Computed values

crystal & space group & method & result \\
\hline
GaNbRhTc & F4̄3m, cubic & r²SCAN & density 10.16 g/cm³; cohesive energy 5.80 eV/atom; states at Fermi level 0.047 per eV per atom \\
Ba3SrTa2O9 & P-3m1 & r²SCAN & density 7.16 g/cm³; energy above competing phases -29 meV/atom; cohesive energy 6.57 eV/atom \\
HNaO₄Rh₂ & P2₁/m, monoclinic & r²SCAN & density 6.10 g/cm³; cohesive energy 4.37 eV/atom \\
Cl₂Cu₃H₆HgO₆ & R3̄m, rhombohedral & r²SCAN & density 4.54 g/cm³; energy above competing phases 35 meV/atom; cohesive energy 3.42 eV/atom \\